We ran MACE-MPA-0 (machine-learned potential) on Cu4Zr2Te5S in Cm and found that its volume is 24.7 Å³/atom.
We ran PET-MAD-S 1.6 (machine-learned potential) on Ga2AlN3 in P3m1 (uniaxial strain ε = -1.5% along [0001]) and found that its volume is 11.0 Å³/atom.
When P2SeO7 in Pa-3 is calculated with r²SCAN, the volume is 13.6 Å³/atom.
When La2Au4GaGe3 in P-4m2 is calculated with r²SCAN, the volume is 20.9 Å³/atom.